| compound | symmetry | method | remark | result |
|---|---|---|---|---|
| intermetallic MgNiZnSn | F4̄3m | DFT-r2SCAN | - | total magnetic moment per formula unit 0.00 μB |
| terbium yttrium nitride (Tb₄YN₃) | R3̄m | DFT-r2SCAN | 4f moments left out | total magnetic moment 0.00 μB per formula unit |
| Sb4Te3 | R-3m | rev-vdW-DF2 | - | total magnetic moment 0.00 μB per formula unit |
| Na3Ni3SnO8 | C2/m | r2SCAN+U | the magnetic order is undecided | net moment per formula unit 1.00 μB |
| dysprosium iron oxide (DyFe₂O₆) | P3̄1m | TASK | another spin order may be lower | magnetic moment 2.00 μB/formula unit |
| KTiF3 | R-3m | r2SCAN+U | - | total spin moment per formula unit 0.00 μB |
| Li8Ta2S9 | P-1 | DFT-r2SCAN | - | magnetic moment 0.00 μB/formula unit |
| C40 tantalum digermanide | - | DFT-r2SCAN | - | magnetic moment 0.00 μB per formula unit |
| tantalum vanadium germanide (TaVGe) | P6̄2m | DFT-PBEsol | - | magnetic moment 0.99 μB per formula unit |
| theta-alumina | - | DFT-r2SCAN | - | magnetic moment per formula unit 0.00 μB |
| gadolinium nickel titanium oxide (Gd₇Ni₈TiO₁₆) | P1̄ | DFT-HSE06 | the magnetic order is undecided | net moment per formula unit 42.00 μB |
| potassium lead titanium oxide (K₂PbTi₂O₆) | I4/mmm | r2SCAN+rVV10 | - | net magnetic moment 0.00 μB/formula unit |
| europium strontium titanium oxide (EuSrTi₂O₆) | I4̄2m | DFT-PBEsol | another spin order may be lower | magnetic moment 6.81 μB per formula unit |
| lanthanum iron germanide (LaFe₃Ge₂) | P6₃/mmc | DFT-r2SCAN | - | total magnetic moment 6.99 μB per formula unit |
| scandium zirconium telluride (Sc₂ZrTe₄) | P2₁/m | r2SCAN+rVV10 | - | magnetic moment 0.00 μB/formula unit |
| NiIrSbO6 | P42nm | r2SCAN+U | - | magnetic moment per formula unit 0.00 μB |
| silver manganese fluoride (Ag₂MnF₆) | P3̄m1 | DFT-PBE | - | net magnetisation 0.00 μB per formula unit |
| potassium lead neptunium bromide (KPb₂NpBr₈) | P2/m | r2SCAN+rVV10 | - | magnetic moment per formula unit 4.00 μB |
| Cs5CuO2S | P4/mmm | r2SCAN+rVV10 | - | magnetic moment per formula unit 0.00 μB |
| cesium hexabromopalladate(IV) | P3̄m1 | optB86b-vdW | - | net magnetisation 0.00 μB per formula unit |
| lead nickelate | R3c | DFT-r2SCAN | - | total magnetic moment per formula unit 0.00 μB |
| intermetallic Co₁₁Ni₂Pd₃ | Pm3̄m | DFT-r2SCAN | - | magnetic moment per formula unit 24.13 μB |
| RbSb(BF₄)F₃ | P2₁3 | DFT-r2SCAN | - | total magnetic moment per formula unit 0.00 Bohr magnetons |
| La3Mg2TaO9 | P21/c | DFT-r2SCAN | - | net magnetisation 0.00 μB per formula unit |
| intermetallic MnFeAl₄ | P4/mmm | r2SCAN+SOC | other calculations of this phase find no net moment | total magnetic moment 3.18 μB per formula unit |
| RhTeCl | C2/m | r2SCAN+D4 | - | net moment 0.00 μB/formula unit |
| manganese cobalt telluride (Mn₄CoTe₆) | R3̄ | DFT-HSE06 | another spin order may be lower | total spin moment per formula unit 19.01 μB |
| iron silicide (Fe₅Si₇) | I4mm | MS-PBEl | another spin order may be lower | net magnetisation 5.07 μB per formula unit |
| ThPa2Hf2P5 | R-3m | DFT-r2SCAN | - | total spin moment per formula unit 0.00 μB |
| mercury gold oxide (HgAu₂O₄) | I4₁/a | r2SCAN+rVV10 | - | net magnetic moment 0.00 μB per formula unit |
| manganese nickel silicide (Mn₃Ni₂Si) | Fd3̄m | DFT-r2SCAN | the magnetic order is undecided | magnetic moment 4.21 μB/formula unit |
| AuFeOTe | Cmme | DFT-r2SCAN | - | total spin moment 0.00 μB/formula unit |